- MgPbS2 (#26): HSE06 hybrid DFT cell volume V 225.3 Å³, number of atoms in the cell 8
- La2NiO4 (I4/mmm): HSE06 hybrid DFT volume of the conventional unit cell 187.2 Å³, number of formula units Z 2
- Sr3IrO6 (#148): r²SCAN+rVV10 cell volume V (hexagonal axes, Z = 3) 439.5 Å³
- In2TeSe (#160): PBE+D3(BJ) volume of the unit cell (hexagonal axes, 12 atoms) 385.4 Å³
- Cd3SnSe2Te2 (#47): PET-MAD-S 1.6 (machine-learned potential) unit cell volume 212.8 Å³, number of atoms in the cell 8, volume per atom 26.60 Å³
- Pb3SnSeTe3 (#123): DFT-LDA volume of the unit cell 243.4 Å³, number of formula units Z 1
- Yb2NiH (#63): r2SCAN meta-GGA unit cell volume 295.4 Å³, number of formula units Z 4, volume per atom 18.46 Å³
- BaLa2O4 (#63): DFT (PBEsol) unit-cell volume 500.7 Å³, number of formula units Z 4